{"compound": "Cu8Si", "space_group": "I4/mmm", "method": "r²SCAN", "unit cell volume [Å³]": 207.2, "number of formula units Z": 2, "volume per atom [Å³]": 11.51}
{"compound": "Ti2CrAl5", "space_group": "P4/mmm", "method": "PBEsol", "unit-cell volume (Z = 1) [Å³]": 117.8, "volume per atom [Å³]": 14.73}
{"compound": "tetragonal palladium(II) oxide", "method": "r²SCAN", "unit-cell volume [Å³]": 50.16, "number of atoms in the cell": 4, "volume per atom [Å³]": 12.54}
{"compound": "Ta2Se5", "space_group": "Cmmm", "method": "SevenNet-l3i5 (machine-learned potential)", "conventional cell volume (Z = 2) [Å³]": 403.1}
{"compound": "NiCr(BO3)2", "space_group": "P1", "method": "r2SCAN+U", "volume of the unit cell (Z = 1) [Å³]": 93.50, "volume per atom [Å³]": 9.350}
{"compound": "Au2Mg", "space_group": "I4/mmm", "method": "r²SCAN", "volume of the unit cell [Å³]": 105.2, "number of formula units Z": 2}
{"compound": "Ca4MgTe5", "space_group": "Immm", "method": "r²SCAN", "cell volume [Å³]": 625.5, "number of atoms in the cell": 20}
{"compound": "TiPt2S2Se4", "space_group": "P3m1", "method": "GFN1-xTB (tight binding)", "remark": "doubtful: it relaxed to a cell whose proportions differ from the given one's by over 8%", "unit cell volume [Å³]": 161.4, "number of formula units Z": 1, "volume per atom [Å³]": 17.93}
{"compound": "AgIn2PSe2", "space_group": "I-4m2", "method": "PET-MAD-S 1.6 (machine-learned potential)", "unit cell volume [Å³]": 326.1, "number of formula units Z": 2, "volume per atom [Å³]": 27.17}
{"compound": "MnCuSi", "space_group": "Cm", "method": "PBEsol", "remark": "doubtful", "cell volume V (12 atoms) [Å³]": 137.0, "volume per atom [Å³]": 11.42}
{"compound": "C6H9BF3NO", "space_group": "P21/c", "method": "HSE06+D3(BJ)", "unit cell volume [Å³]": 768.8, "number of formula units Z": 4, "volume per atom [Å³]": 9.152}
{"compound": "NbCoNiCu", "space_group": "Pmmm", "method": "HSE06", "volume of the unit cell (4 atoms) [Å³]": 49.06}
{"compound": "PbMg2Se3", "space_group": "P-3m1", "method": "PBE", "cell volume [Å³]": 143.0, "number of atoms in the cell": 6}
{"compound": "ZnPb3Te4", "space_group": "R3m", "method": "optPBE-vdW", "volume of the unit cell (hexagonal axes) [Å³]": 1010, "number of formula units Z": 3, "volume per atom [Å³]": 42.07}
{"compound": "Ba2HF3", "space_group": "R3m", "method": "PET-MAD-S 1.6 (machine-learned potential)", "volume of the conventional unit cell (hexagonal axes) [Å³]": 357.8, "number of atoms in the cell": 18}
{"compound": "Ba4ZrSnHf2O12", "space_group": "I4/mmm", "method": "PBE", "unit cell volume [Å³]": 594.8, "number of atoms in the cell": 40}